ZnHgCd$_{2}$S$_{4}$ (space group No. 38); DFT (PBEsol); conventional cell volume 374.2 Å³; number of atoms in the cell 16